Simulation summary

Formula & Symmetry & System & Method & ξ0 (clean limit, r2SCAN + any SOC correction) [nm] & Superconducting gap variation across the Fermi surface (r2SCAN, SOC-corrected where applicable) [%] & λep⟨(ħω)²⟩ in r²SCAN, including any correction for spin–orbit coupling [meV²] \\
\hline
Cu3TeSe2 & Imm2 & spin-orbit: if heavy & Eliashberg theory (on r²SCAN's linear response, with PBEsol's spin-orbit correction) & 342 & 30 & 103 \\